Compound; Space group; Case; Theory; Remark; Energy of CO2's fragments side by side in RPBE [eV]
cubic InAs; No. 216; (110) surface; RPBE; on (110), C nearest to In, O to As and In; 1.85